First-principles data

formula	space group	method	resistivity–mean free path product along the worst axis [×10⁻¹⁶ Ω m²]
hexagonal ZrAuAl	P$\bar{6}$m2, #187	r2SCAN meta-GGA	17.0